PBEsol on HSE06 bands gives holes in rhombohedral YOF (R-3m) (remark: At their thermal speed the carriers would travel less than 0.5 nm between collisions, so transport in bands, which the calculation assumes, doesn't hold) an a-axis drift mobility (300 K) of 6.5 cm² V⁻¹ s⁻¹ and a 300 K charge-carrier drift mobility parallel to the c-axis of 0.04 cm² V⁻¹ s⁻¹.